r2SCAN predicts that Y5Zn4In (P4/mmm) has a mean Bader charge (Y) of 1.47 e, a mean Bader charge (Zn) of -1.48 e and a mean Bader charge (In) of -1.44 e.

r2SCAN gives the lanthanum lutetium sulfide LaLuS3 (#63) a mean Bader charge (La) of 1.94 e, a mean Bader charge (Lu) of 1.99 e and a mean Bader charge (S) of -1.31 e.

r2SCAN+U gives Co2CrV3(PO4)6 (#1) a mean Bader charge (Co) of 1.52 e, a mean Bader charge (Cr) of 2.02 e, a mean Bader charge (V) of 2.24 e, a mean Bader charge (P) of 3.90 e and a mean Bader charge (O) of -1.47 e.

r2SCAN predicts that Dy(SeO3)Cl (#62) has a mean Bader charge (Dy) of 2.26 e, a mean Bader charge (Se) of 2.14 e, a mean Bader charge (Cl) of -0.77 e and a mean Bader charge (O) of -1.21 e.

r2SCAN+rVV10 gives UTe2Br6 (P-1) a mean Bader charge (U) of 2.26 e, a mean Bader charge (Te) of 0.34 e and a mean Bader charge (Br) of -0.49 e.

r2SCAN predicts that LiAlSi4O10 petalite has a mean Bader charge (Li) of 0.90 e, a mean Bader charge (Al) of 2.59 e, a mean Bader charge (Si) of 3.37 e and a mean Bader charge (O) of -1.69 e.

r2SCAN predicts that the palladium lead silicide Pd5PbSi (#123) has a mean Bader charge (Pd) of -0.32 e, a mean Bader charge (Pb) of 0.61 e and a mean Bader charge (Si) of 0.96 e.

r2SCAN gives Y3ZnGa3Sn2 intermetallic (#189) a mean Bader charge (Y) of 1.55 e, a mean Bader charge (Zn) of -0.50 e, a mean Bader charge (Ga) of -0.46 e and a mean Bader charge (Sn) of -1.38 e.

r2SCAN+rVV10 gives the lanthanum palladium antimonide La3Pd2Sb4 (#12) a mean Bader charge (La) of 1.49 e, a mean Bader charge (Pd) of -0.63 e and a mean Bader charge (Sb) of -0.81 e.

r2SCAN predicts that the barium chromium hydride Ba2CrH7 (#15) has a mean Bader charge (Ba) of 1.49 e, a mean Bader charge (Cr) of 1.24 e and a mean Bader charge (H) of -0.60 e.

r2SCAN gives Rh5Pt intermetallic (#38) a mean Bader charge (Rh) of 0.05 e and a mean Bader charge (Pt) of -0.26 e.

r2SCAN gives the lead mercury titanium oxide PbHgTi2O6 (#15) a mean Bader charge (Pb) of 1.48 e, a mean Bader charge (Hg) of 1.03 e, a mean Bader charge (Ti) of 2.26 e and a mean Bader charge (O) of -1.17 e.

r2SCAN+rVV10 gives C17H14ClIO2S (#2) a mean Bader charge (C) of 0.03 e, a mean Bader charge (H) of 0.06 e, a mean Bader charge (O) of -1.25 e, a mean Bader charge (S) of 1.34 e, a mean Bader charge (I) of 0.14 e and a mean Bader charge (Cl) of -0.26 e.

r2SCAN gives the rubidium uranium niobium oxide RbUNbO6 (#74) a mean Bader charge (Rb) of 0.93 e, a mean Bader charge (U) of 3.04 e, a mean Bader charge (Nb) of 2.93 e and a mean Bader charge (O) of -1.15 e.

r2SCAN+rVV10 gives 2H-MoSeS a mean Bader charge (Mo) of 1.19 e, a mean Bader charge (Se) of -0.49 e and a mean Bader charge (S) of -0.70 e.

r2SCAN predicts that ZrCo2Ni4 intermetallic (#139) has a mean Bader charge (Zr) of 1.70 e, a mean Bader charge (Co) of 0.05 e and a mean Bader charge (Ni) of -0.45 e.

r2SCAN predicts that Mg5AgIn2Ga2 (P4/mbm) has a mean Bader charge (Mg) of 1.46 e, a mean Bader charge (Ag) of -2.32 e, a mean Bader charge (In) of -0.59 e and a mean Bader charge (Ga) of -1.90 e.

r2SCAN predicts that MgHf2Co2 (P4/mbm) has a mean Bader charge (Mg) of 1.47 e, a mean Bader charge (Hf) of 1.17 e and a mean Bader charge (Co) of -1.90 e.

r2SCAN gives ZrSb (P213) a mean Bader charge (Zr) of 1.24 e and a mean Bader charge (Sb) of -1.24 e.

r2SCAN+rVV10 gives GaTeI (#14) a mean Bader charge (Ga) of 0.78 e, a mean Bader charge (Te) of -0.36 e and a mean Bader charge (I) of -0.42 e.

r2SCAN gives WNi4Cu intermetallic (#12) a mean Bader charge (W) of 0.75 e, a mean Bader charge (Ni) of -0.18 e and a mean Bader charge (Cu) of -0.03 e.

r2SCAN gives Ba5Ga5Sn intermetallic (#187) a mean Bader charge (Ba) of 1.10 e, a mean Bader charge (Ga) of -0.66 e and a mean Bader charge (Sn) of -2.17 e.

r2SCAN predicts that Sr3Ir4Ga4 intermetallic (#217) has a mean Bader charge (Sr) of 1.38 e, a mean Bader charge (Ir) of -1.18 e and a mean Bader charge (Ga) of 0.14 e.

r2SCAN gives the titanium aluminum oxide Ti6Al2O (#164) a mean Bader charge (Ti) of 0.66 e, a mean Bader charge (Al) of -1.24 e and a mean Bader charge (O) of -1.48 e.

r2SCAN gives SrRh2GaSn intermetallic (#129) a mean Bader charge (Sr) of 1.41 e, a mean Bader charge (Rh) of -0.94 e, a mean Bader charge (Ga) of 0.28 e and a mean Bader charge (Sn) of 0.19 e.

r2SCAN gives Zr2CoRh (P21/m) a mean Bader charge (Zr) of 1.46 e, a mean Bader charge (Co) of -1.35 e and a mean Bader charge (Rh) of -1.58 e.

r2SCAN predicts that Ba3In2F12 (P4/mbm) has a mean Bader charge (Ba) of 1.75 e, a mean Bader charge (In) of 2.19 e and a mean Bader charge (F) of -0.80 e.

r2SCAN predicts that ScMgGa2 intermetallic (#123) has a mean Bader charge (Sc) of 1.35 e, a mean Bader charge (Mg) of 1.49 e and a mean Bader charge (Ga) of -1.42 e.

r2SCAN+rVV10 predicts that CsAsH2 (#59) has a mean Bader charge (Cs) of 0.79 e, a mean Bader charge (As) of -0.14 e and a mean Bader charge (H) of -0.32 e.

r2SCAN predicts that CsGeON (#29) has a mean Bader charge (Cs) of 0.82 e, a mean Bader charge (Ge) of 2.20 e, a mean Bader charge (O) of -1.36 e and a mean Bader charge (N) of -1.66 e.

r2SCAN+U predicts that BaFe2CmO5 (#123) has a mean Bader charge (Ba) of 1.57 e, a mean Bader charge (Fe) of 1.59 e, a mean Bader charge (Cm) of 2.08 e and a mean Bader charge (O) of -1.37 e.

r2SCAN predicts that EuPdIn intermetallic (#189) has a mean Bader charge (Eu) of 1.28 e, a mean Bader charge (Pd) of -1.17 e and a mean Bader charge (In) of -0.11 e.